Computed values

We ran EV93 on the (100) surface of PdCu5 (Cmmm) (3.7 Å film) and found that its work function is 4.1 eV.
When LaYScTe3 (P21/m, No. 11) is calculated with r2SCAN+rVV10, the electrons per atom (filled shells, Te 5s) is 1.7, the band centre from the Fermi level (filled shells, Te 5s) is -12.05 eV, the electrons per atom (filled shells, Te 5p) is 4.5 and the band centre from the Fermi level (filled shells, Te 5p) is -3.72 eV.
When a (100)-oriented surface of La2Si3O9 (C2/m, No. 12) (O termination above LaO, from the bulk band edges) is calculated with DFT-r2SCAN, the surface electron affinity is 1.3 eV.
We ran DFT-HSE06 on electron carriers in huntite-type thulium aluminum borate and found that its highest power factor over relaxation time (300 K) is 12 ×10¹⁰ W/(m K² s), its highest power factor over relaxation time (600 K) is 20 ×10¹⁰ W/(m K² s) and its highest power factor over relaxation time (900 K) is 21 ×10¹⁰ W/(m K² s).
We ran r2SCAN shifted to the HSE06 gap on SrCaHf2O6 (Imm2) and found that its onset of direct absorption at 1 per μm is 6.14 eV, its calculated onset above band gap is 0.38 eV, its onset of direct absorption at 10 per μm is 6.42 eV, its direct absorption at 589 nm is 0.00 per μm and its efficiency of an ideal solar cell 0.5 μm thick by direct absorption is 0.0 %.
When Cd7S2Se2Te3 (R3m, No. 160) is calculated with PET-OMat-S+D3(BJ) (machine-learned potential) (remark: without LO-TO splitting), the highest zone-center phonon is 269 cm⁻¹.
We ran r2SCAN+rVV10 on KLiGeCl4 (P21/m, No. 11) and found that its electron density of states mass is 4.0 m_e, its effective density of conduction states at 300 K is 2e+20 per cm³, its distance to the next conduction band is 0.00 eV, its hole mass is 2.0 m_e, its hole density of states mass is 2.5 m_e and its effective density of valence states at 300 K is 1e+20 per cm³.
When CaSc2VO6 (P1, No. 1) is calculated with r2SCAN+U, the formation energy is -3.4 eV per atom.
When La2Ni3CuGa4 (P-4m2, No. 115) is calculated with DFT-r2SCAN, the absorption of a small sphere in water (400 to 700 nm) is 22 μm²/μm³ and the absorption of a small sphere in water (700 to 1350 nm) is 5.4 μm²/μm³.
When Zn on Cu's site in Na2CuH3 (Cmce) (in equilibrium with the phases into which the crystal would decompose) is calculated with r2SCAN with HSE06 band edges, the formation energy with Fermi level at valence band top (charge +1) is -1.00 eV and the formation energy with Fermi level at valence band top (charge -1) is 4.03 eV.
When Ga4AlN4As (I-4m2, No. 119) is calculated with DFT-PBEsol, the lowest optical phonon at the zone centre (negative if imaginary) is 70.01 cm⁻¹.
When Ca5MnO6 (C2/m, No. 12) is calculated with r2SCAN+U, the formation energy is -3.1 eV per atom.
We ran r2SCAN+rVV10 on YSc2Sb (Cmcm, No. 63) and found that its elastic constant (C44) is 45.9 GPa, its elastic constant (C55) is 71.4 GPa and its elastic constant (C66) is 46.0 GPa.
When GeTiO3 (P4mm, No. 99) (at 8 GPa) is calculated with DFT-HSE06, the lattice constant a is 3.711 Å, the lattice constant c is 4.170 Å, the density is 4.873 g/cm³, the mean distance to the nearest neighbour is 1.888 Å, the shortest distance from Ti to its first shell of neighbours is 1.694 Å and the longest distance from Ti to its first shell of neighbours is 1.694 Å.
When the point defect Cu_Zn in Cu2ZnGeTe4 (I-4, No. 82) (in the growth that favours it most) is calculated with r2SCAN+rVV10 with HSE06 band edges, the formation energy with Fermi level at valence band top (charge 0) is 0.27 eV and the formation energy with Fermi level at valence band top (charge -1) is 0.29 eV.
We ran HSE06+SOC on electron carriers in Mg5Te4S (I-4m2, No. 119) and found that its Seebeck coefficient at 300 K (doping 1e+18 per cm³) is -314 μV/K, its Seebeck coefficient at 300 K (doping 1e+19 per cm³) is -137 μV/K and its Seebeck coefficient at 300 K (doping 1e+20 per cm³) is -36 μV/K.
When ScZrRuRh (P4mm, No. 99) is calculated with DFT-r2SCAN, the bulk modulus is 166 GPa.
When the (100) surface of Li2MgTiO4 (I-4m2) (8.1 Å film) is calculated with DFT-HSE06, the calculated smallest direct gap is 4.981 eV.
When BaCaTi2O6 (Amm2, No. 38) (at 600 K) is calculated with DFT-r2SCAN, the lattice thermal conductivity is 3.0 W/(m K), the isotopically pure lattice thermal conductivity is 3.0 W/(m K), the lattice thermal conductivity in 100 nm grains is 2.7 W/(m K), the lattice thermal diffusivity is 0.99 mm²/s, the isochoric heat capacity is 3.04 MJ/(m³ K) and the heat capacity weighted anharmonic linewidth percent of frequency is 6.3.
When W2RuB2 (P4/mnc, No. 128) is calculated with DFT-r2SCAN, the field gradient Vzz (B) is -0.55 ×10²¹ V/m², the field gradient's asymmetry (B) is 0.13, the quadrupole coupling size (B) is 0.540 MHz and the highest NQR line (B) is 0.271 MHz.
We ran r2SCAN+rVV10 on chalcopyrite AgGaTe2 (110) covered by hexagonal Nb3Te4 (10-10) and found that its shortest distance across is 2.77 Å and its interface dipole is -1.16 eV.
We ran DFT-r2SCAN on Zr2B2C (P63/mmc) and found that its phonon-limited resistivity at 300 K along the best direction in r2SCAN is 7.72 μΩ cm, its ratio of the highest to the lowest resistivity by direction in r2SCAN is 1.43, its phonon-limited resistivity at 77 K by Ziman's formula in r2SCAN is 0.48 μΩ cm, its rise of the phonon-limited resistivity with temperature at 300 K in r2SCAN is 0.517 % per K, its Drude lifetime of the electrons at 300 K in r2SCAN is 37.0 fs and its plasma energy in r2SCAN is 3.70 eV.
We ran HSE06+SOC on electron carriers in silicon and found that its highest power factor over relaxation time (with a coefficient of at least 100 microvolt per K, 600 K) is 57 ×10¹⁰ W/(m K² s).
When amorphous Al0.39Ba0.25Zr0.2Si0.16O1.555 is calculated with r2SCAN+rVV10 (remark: a learned potential made the glass), the harmonic heat capacity (500 K) is 0.591 J/(g K) and the harmonic heat capacity (600 K) is 0.617 J/(g K).